With r2SCAN+rVV10 shifted to the HSE06 gap, we obtain for trigonal sodium calcium plutonium chloride (NaCaPuCl6) [P-31c, #163] a threshold energy for direct absorption of 1 per micrometer of 5.82 eV, a calculated absorption onset relative to the band gap of 2.15 eV, a threshold energy for direct absorption of 10 per micrometer of 6.13 eV, an optical absorption coefficient for vertical transitions at a wavelength of 589 nm of 0.00 per μm and a photovoltaic efficiency limit of a 0.5 μm film from direct optical transitions of 0.1 %.

Calculations on tetragonal gallium niobium vanadium oxide (GaNbVO6) [P4_2nm, #102] with r2SCAN+U shifted to the HSE06 gap yield a threshold energy for direct absorption of 1 per micrometer of 3.15 eV, a calculated absorption onset relative to the band gap of 0.13 eV, a threshold energy for direct absorption of 10 per micrometer of 4.02 eV, an optical absorption coefficient for vertical transitions at a wavelength of 589 nm of 0.00 per μm and a photovoltaic efficiency limit of a 0.5 μm film from direct optical transitions of 2.5 %.

Calculations on trigonal rubidium hexafluorogermanate with r2SCAN shifted to the HSE06 gap yield a threshold energy for direct absorption of 1 per micrometer of 9.02 eV, a calculated absorption onset relative to the band gap of 0.33 eV, a threshold energy for direct absorption of 10 per micrometer of 9.48 eV, an optical absorption coefficient for vertical transitions at a wavelength of 589 nm of 0.00 per μm and a photovoltaic efficiency limit of a 0.5 μm film from direct optical transitions of 0.0 %.

With r2SCAN+U shifted to the HSE06 gap, we obtain for orthorhombic rubidium gadolinium manganese oxide (RbGdMnO3) [Cmcm, #63] a threshold energy for direct absorption of 1 per micrometer of 3.33 eV, a calculated absorption onset relative to the band gap of 0.59 eV, a threshold energy for direct absorption of 10 per micrometer of 4.65 eV, an optical absorption coefficient for vertical transitions at a wavelength of 589 nm of 0.00 per μm and a photovoltaic efficiency limit of a 0.5 μm film from direct optical transitions of 1.6 %.

With r2SCAN shifted to the HSE06 gap, we obtain for tetragonal NaCu2CmF8 [I422, #97] a threshold energy for direct absorption of 1 per micrometer of 4.64 eV, a calculated absorption onset relative to the band gap of 0.06 eV, a threshold energy for direct absorption of 10 per micrometer of 4.73 eV, an optical absorption coefficient for vertical transitions at a wavelength of 589 nm of 0.00 per μm and a photovoltaic efficiency limit of a 0.5 μm film from direct optical transitions of 0.0 %.

Calculations on orthorhombic strontium lanthanum oxide (Sr2La2O5) [Cmce, #64] with r2SCAN shifted to the HSE06 gap yield a threshold energy for direct absorption of 1 per micrometer of 5.07 eV, a calculated absorption onset relative to the band gap of 0.12 eV, a threshold energy for direct absorption of 10 per micrometer of 5.86 eV, an optical absorption coefficient for vertical transitions at a wavelength of 589 nm of 0.00 per μm and a photovoltaic efficiency limit of a 0.5 μm film from direct optical transitions of 0.0 %.

Calculations on Sr4CoNbO8 [Cmmm] with r2SCAN+U shifted to the HSE06 gap yield a threshold energy for direct absorption of 1 per micrometer of 4.21 eV, a calculated absorption onset relative to the band gap of 0.56 eV, a threshold energy for direct absorption of 10 per micrometer of 4.72 eV, an optical absorption coefficient for vertical transitions at a wavelength of 589 nm of 0.00 per μm and a photovoltaic efficiency limit of a 0.5 μm film from direct optical transitions of 0.0 %.

With r2SCAN shifted to the HSE06 gap, we obtain for monoclinic Ba2BiV2O11P [P2_1/c, #14] a threshold energy for direct absorption of 1 per micrometer of 4.62 eV, a calculated absorption onset relative to the band gap of 0.07 eV, a threshold energy for direct absorption of 10 per micrometer of 4.74 eV, an optical absorption coefficient for vertical transitions at a wavelength of 589 nm of 0.00 per μm and a photovoltaic efficiency limit of a 0.5 μm film from direct optical transitions of 0.0 %.

With r2SCAN+U+rVV10 shifted to the HSE06 gap, we obtain for trigonal cobalt technetium oxide (CoTc2O8) [P-3m1, #164] a threshold energy for direct absorption of 1 per micrometer of 3.28 eV, a calculated absorption onset relative to the band gap of 0.09 eV, a threshold energy for direct absorption of 10 per micrometer of 3.50 eV, an optical absorption coefficient for vertical transitions at a wavelength of 589 nm of 0.00 per μm and a photovoltaic efficiency limit of a 0.5 μm film from direct optical transitions of 2.3 %.

Calculations on Na2UO4 [Pbam] with r2SCAN shifted to the HSE06 gap + spin-orbit coupling yield a threshold energy for direct absorption of 1 per micrometer of 3.68 eV, a calculated absorption onset relative to the band gap of 0.11 eV, a threshold energy for direct absorption of 10 per micrometer of 4.52 eV, an optical absorption coefficient for vertical transitions at a wavelength of 589 nm of 0.00 per μm and a photovoltaic efficiency limit of a 0.5 μm film from direct optical transitions of 0.6 %.

With r2SCAN+U shifted to the HSE06 gap, we obtain for betaI-lithium cobalt silicate a threshold energy for direct absorption of 1 per micrometer of 5.06 eV, a calculated absorption onset relative to the band gap of 0.03 eV, a threshold energy for direct absorption of 10 per micrometer of 6.01 eV, an optical absorption coefficient for vertical transitions at a wavelength of 589 nm of 0.00 per μm and a photovoltaic efficiency limit of a 0.5 μm film from direct optical transitions of 0.0 %.

Calculations on MgI2 [R-3m] with r2SCAN shifted to the HSE06 gap + spin-orbit coupling yield a threshold energy for direct absorption of 1 per micrometer of 4.63 eV, a calculated absorption onset relative to the band gap of 0.76 eV, a threshold energy for direct absorption of 10 per micrometer of 5.34 eV, an optical absorption coefficient for vertical transitions at a wavelength of 589 nm of 0.00 per μm and a photovoltaic efficiency limit of a 0.5 μm film from direct optical transitions of 0.0 %.

Calculations on perovskite holmium scandate with r2SCAN shifted to the HSE06 gap (remark: 4f levels left out) yield a threshold energy for direct absorption of 1 per micrometer of 6.50 eV, a calculated absorption onset relative to the band gap of 0.11 eV, a threshold energy for direct absorption of 10 per micrometer of 6.74 eV, an optical absorption coefficient for vertical transitions at a wavelength of 589 nm of 0.00 per μm and a photovoltaic efficiency limit of a 0.5 μm film from direct optical transitions of 0.0 %.

Calculations on rhombohedral promethium dysprosium oxide (Pm3DyO6) [R-3, #148] with r2SCAN shifted to the HSE06 gap (remark: 4f levels left out) yield a threshold energy for direct absorption of 1 per micrometer of 5.58 eV, a calculated absorption onset relative to the band gap of 0.11 eV, a threshold energy for direct absorption of 10 per micrometer of 6.38 eV, an optical absorption coefficient for vertical transitions at a wavelength of 589 nm of 0.00 per μm and a photovoltaic efficiency limit of a 0.5 μm film from direct optical transitions of 0.0 %.

Calculations on monoclinic NH4HCO2 [Pc, #7] with r2SCAN+rVV10 shifted to the HSE06 gap yield a threshold energy for direct absorption of 1 per micrometer of 6.87 eV, a calculated absorption onset relative to the band gap of 0.48 eV, a threshold energy for direct absorption of 10 per micrometer of 7.53 eV, an optical absorption coefficient for vertical transitions at a wavelength of 589 nm of 0.00 per μm and a photovoltaic efficiency limit of a 0.5 μm film from direct optical transitions of 0.0 %.

With r2SCAN shifted to the HSE06 gap, we obtain for trigonal potassium protactinium uranium oxide (K3PaU2O9) [P-3m1, #164] a threshold energy for direct absorption of 1 per micrometer of 5.93 eV, a calculated absorption onset relative to the band gap of 2.03 eV, a threshold energy for direct absorption of 10 per micrometer of 5.98 eV, an optical absorption coefficient for vertical transitions at a wavelength of 589 nm of 0.00 per μm and a photovoltaic efficiency limit of a 0.5 μm film from direct optical transitions of 0.0 %.

With r2SCAN+rVV10 shifted to the HSE06 gap, we obtain for monoclinic cesium silver bromide (Cs6AgBr5) [C2/m, #12] a threshold energy for direct absorption of 1 per micrometer of 3.14 eV, a calculated absorption onset relative to the band gap of 0.03 eV, a threshold energy for direct absorption of 10 per micrometer of 3.23 eV, an optical absorption coefficient for vertical transitions at a wavelength of 589 nm of 0.00 per μm and a photovoltaic efficiency limit of a 0.5 μm film from direct optical transitions of 3.1 %.

Calculations on triclinic C11H7Cl3N2O [P-1, #2] with r2SCAN+rVV10 shifted to the HSE06 gap yield a threshold energy for direct absorption of 1 per micrometer of 4.51 eV, a calculated absorption onset relative to the band gap of 0.20 eV, a threshold energy for direct absorption of 10 per micrometer of 4.56 eV, an optical absorption coefficient for vertical transitions at a wavelength of 589 nm of 0.00 per μm and a photovoltaic efficiency limit of a 0.5 μm film from direct optical transitions of 0.0 %.

Calculations on Li3FeCuH6 [R-3m] with r2SCAN shifted to the HSE06 gap yield a threshold energy for direct absorption of 1 per micrometer of 3.53 eV, a calculated absorption onset relative to the band gap of 0.24 eV, a threshold energy for direct absorption of 10 per micrometer of 3.55 eV, an optical absorption coefficient for vertical transitions at a wavelength of 589 nm of 0.00 per μm and a photovoltaic efficiency limit of a 0.5 μm film from direct optical transitions of 1.1 %.

Calculations on trigonal lanthanum gadolinium copper oxide (LaGdCu2O4) [P-3m1, #164] with r2SCAN shifted to the HSE06 gap yield a threshold energy for direct absorption of 1 per micrometer of 3.94 eV, a calculated absorption onset relative to the band gap of 0.08 eV, a threshold energy for direct absorption of 10 per micrometer of 4.08 eV, an optical absorption coefficient for vertical transitions at a wavelength of 589 nm of 0.00 per μm and a photovoltaic efficiency limit of a 0.5 μm film from direct optical transitions of 0.1 %.

With r2SCAN+rVV10 shifted to the HSE06 gap, we obtain for triclinic C18H24CuN2O12 [P-1, #2] a threshold energy for direct absorption of 1 per micrometer of 3.71 eV, a calculated absorption onset relative to the band gap of 0.62 eV, a threshold energy for direct absorption of 10 per micrometer of 4.04 eV, an optical absorption coefficient for vertical transitions at a wavelength of 589 nm of 0.00 per μm and a photovoltaic efficiency limit of a 0.5 μm film from direct optical transitions of 0.7 %.

Calculations on trigonal potassium thallium zinc fluoride (KTl3Zn2F8) [P-3m1, #164] with r2SCAN shifted to the HSE06 gap yield a threshold energy for direct absorption of 1 per micrometer of 5.24 eV, a calculated absorption onset relative to the band gap of 0.04 eV, a threshold energy for direct absorption of 10 per micrometer of 5.46 eV, an optical absorption coefficient for vertical transitions at a wavelength of 589 nm of 0.00 per μm and a photovoltaic efficiency limit of a 0.5 μm film from direct optical transitions of 0.0 %.

Calculations on monoclinic GdNaP4O12 [P2_1/c, #14] with r2SCAN shifted to the HSE06 gap yield a threshold energy for direct absorption of 1 per micrometer of 7.72 eV, a calculated absorption onset relative to the band gap of 0.05 eV, a threshold energy for direct absorption of 10 per micrometer of 9.58 eV, an optical absorption coefficient for vertical transitions at a wavelength of 589 nm of 0.00 per μm and a photovoltaic efficiency limit of a 0.5 μm film from direct optical transitions of 0.0 %.

With r2SCAN shifted to the HSE06 gap, we obtain for CuZnGe2O6 [C2/c] a threshold energy for direct absorption of 1 per micrometer of 3.94 eV, a calculated absorption onset relative to the band gap of 0.27 eV, a threshold energy for direct absorption of 10 per micrometer of 4.60 eV, an optical absorption coefficient for vertical transitions at a wavelength of 589 nm of 0.00 per μm and a photovoltaic efficiency limit of a 0.5 μm film from direct optical transitions of 0.0 %.